Compound & Space group & Case & Theory & Remark & Result \\
\hline
Rh5Ni3 & I-4m2 & on the lattice of Co5Ni3 & GGA-PBEsol & - & D(E) averaged from about 0.2 eV below to about 0.2 eV above E$_{F}$ 1.550 states/eV per atom \\
IrAg2CuAl4 & P3m1 & (11-20) surface, 4.2 Å film & LDA & - & D(E) averaged from about 0.2 eV below to about 0.2 eV above E$_{F}$ 0.528 states/eV per atom \\
tetragonal LaNiRuGe$_{2}$ & I$\bar{4}$m2, tetragonal & - & BLYP & - & D(E) averaged from about 0.2 eV below to about 0.2 eV above E$_{F}$ 0.618 states/eV per atom \\
AlB2-type magnesium diboride & P6/mmm, hexagonal & - & TPSS & - & D(E) averaged from about 0.2 eV below to about 0.2 eV above E$_{F}$ 0.231 states/eV per atom; average band velocity magnitude at E$_{F}$ 8.268 10⁵ m/s \\
Y5SbP4 & Immm & - & OFR2 & - & D(E) averaged from about 0.2 eV below to about 0.2 eV above E$_{F}$ 0.112 states/eV per atom \\
hexagonal Hf$_{2}$ZnN & P6$_{3}$/mmc, hexagonal & under 1.5 GPa pressure & HSE & - & D(E) averaged from about 0.2 eV below to about 0.2 eV above E$_{F}$ 0.266 states/eV per atom \\
HfMoSe₃Te & P3m1 & - & r2SCAN+rVV10+SOC & - & D(E) averaged from about 0.2 eV below to about 0.2 eV above E$_{F}$ 0.296 states/eV per atom \\
Co2AlGe2 & - & (0001) film, about 9 Å thick (on the ordered crystal's own axes) & HSE & - & D(E) averaged from about 0.2 eV below to about 0.2 eV above E$_{F}$ 0.195 states/eV per atom \\
Hf3CrN4 & R-3m & - & LDA & - & D(E) averaged from about 0.2 eV below to about 0.2 eV above E$_{F}$ 0.272 states/eV per atom; spin polarization around the Fermi energy -28.10 %; maximum site-projected spin moment 1.694 μ_B \\
cubic Hf$_{3}$Al & Pm$\bar{3}$n, cubic & - & HSE & - & D(E) averaged from about 0.2 eV below to about 0.2 eV above E$_{F}$ 0.824 states/eV per atom; arithmetic mean of the Voigt and Reuss shear moduli 59.12 GPa; E$_{Hill}$ 149.7 GPa; second-order elastic constant C$_{11}$ 202.5 GPa; second-order elastic constant C$_{12}$ 58.92 GPa; second-order elastic constant C$_{44}$ 51.90 GPa \\
Ti4GaC2Se & P-6m2 & (11-20) surface, 6.3 Å film & r²SCAN & - & D(E) averaged from about 0.2 eV below to about 0.2 eV above E$_{F}$ 0.531 states/eV per atom \\
rhombohedral Y$_{3}$Se$_{2}$ & R$\bar{3}$m, rhombohedral & - & r²SCAN & - & D(E) averaged from about 0.2 eV below to about 0.2 eV above E$_{F}$ 0.837 states/eV per atom \\
hexagonal YPd$_{2}$Al$_{3}$ & P6/mmm, hexagonal & -1.5% (10$\bar{1}$0) biaxial strain & r2SCAN+SOC & - & D(E) averaged from about 0.2 eV below to about 0.2 eV above E$_{F}$ 0.394 states/eV per atom; E$_{strain}$ 6.563 meV atom⁻¹; average of the two in-plane principal stresses (tension taken as positive) -3.991 GPa \\
tetragonal Mg$_{3}$Zr & P4/mmm, tetragonal & - & LDA & - & D(E) averaged from about 0.2 eV below to about 0.2 eV above E$_{F}$ 0.605 states/eV per atom; average band velocity magnitude at E$_{F}$ 4.836 10⁵ m/s \\
rhombohedral Zr$_{4}$N$_{3}$ & R3m, rhombohedral & - & GGA-PBEsol & doubtful: the average over energy may be far from the value at the Fermi level itself, and can even change the other way & D(E) averaged from about 0.2 eV below to about 0.2 eV above E$_{F}$ 0.627 states/eV per atom \\
rhombohedral Ta$_{2}$Ti$_{3}$Ge & R$\bar{3}$m, rhombohedral & - & r2SCAN+SOC & - & D(E) averaged from about 0.2 eV below to about 0.2 eV above E$_{F}$ 1.216 states/eV per atom \\